First-principles data

We ran DFT (r2SCAN) on ZnMo2O7 (#4) and found that its maximum longitudinal piezoelectric stress coefficient is 0.61 C m⁻², its highest longitudinal piezoelectric charge constant d is 62.8 pC/N, its largest longitudinal open-circuit electric field per unit uniaxial stress is 537 mV m/N, its largest electromechanical coupling k_t² is 30.5 %, its highest e31,f under substrate clamping is 0.35 C m⁻² and its highest figure of merit for piezoelectric energy harvesting is 1.4 GPa.